Computed values

r2SCAN+rVV10 run on Bi2SbSe3 [P-3m1], (0001) surface, ending in Se over Bi, Se, Bi, Se and Sb finished: work of cleavage = 19.0 meV Å⁻², direction-averaged surface stress (tensile positive) = 0.1 N/m
r2SCAN+rVV10 run on (100) SiS₂ surface [P2₁/c, #14], S termination above S and Si finished: work of cleavage = 14.7 meV Å⁻², direction-averaged surface stress (tensile positive) = 0.0 N/m